First-principles data

C2SSnY4 (#187) / r2SCAN meta-GGA / bare intraband plasma frequency ħω_p 3.27 eV / minimum Drude plasma frequency over polarization directions 0.22 eV / lowest-energy plasmon 0.88 eV / interband absorption onset energy 0.87 eV / energy width of the transparent range above the plasmon 0.00 eV / solar absorptivity of the opaque material 58 %